First-principles data

PBEsol gives RbCdP [P63/mmc, no. 194] a unit-cell volume (Z = 2) of 175.7 Å³ and a volume per atom of 29.29 Å³. PBEsol gives Lu2O [P-3m1, no. 164] a unit-cell volume (Z = 1) of 53.96 Å³. PET-OMat-S (machine-learned potential) predicts that MgHg2Se2Te [Cmc21] has a unit-cell volume (Z = 4) of 752.6 Å³ and a volume per atom of 31.36 Å³. r2SCANh predicts that L12 LuPt3 has a unit-cell volume of 66.08 Å³ and a number of atoms in the cell of 4.